Formula & Space group & Method & Remark & Result \\
\hline
Ge₂ON₂ & Cmc2₁, No. 36 & DFT-r2SCAN & - & distance to the convex hull 4 meV/atom; atomisation energy per atom 4.69 eV per atom; crystallographic density Dx 4.55 g/cm³ \\
Pt₂HfSi & Cmcm, No. 63 & DFT-r2SCAN & - & occupation n_5d per Pt atom 8.9; mean energy of the filled platinum 5d states measured from the Fermi level -4.59 eV; occupation n_5d per Hf atom 3.0; mean energy of the filled hafnium 5d states measured from the Fermi level -3.50 eV; occupation n_3p per Si atom 3.0; mean energy of the filled silicon 3p states measured from the Fermi level -5.16 eV \\
Cmc21 Si2N2O(010) on Im-3m Ta(100) & - & r2SCAN+rVV10 & this method missed its lab check & film's through-thickness static dielectric constant κ 6.13 \\
CdRh₂Se₄ & Fd-3m, No. 227 & DFT-r2SCAN & - & E_f -0.58 eV per atom \\
CrF₃ & R-3c, No. 167 & OFR2 & in its own antiferromagnetic order & net spin moment 0.00 μB/atom \\
Ag₄OF & P2/m, No. 10 & DFT-r2SCAN & - & O magnetic moment 0.15 μ_B \\
BaCa₂(AsO₄)₂ & R-3, No. 148 & DFT-r2SCAN & - & r2SCAN band gap before spin-orbit correction 4.84 eV \\
FeSi-type RuSi & P2₁3, No. 198 & a fit to the RPA's screening (on r2SCAN's bands) & - & inverse screening length μ 1.51 Å⁻¹ \\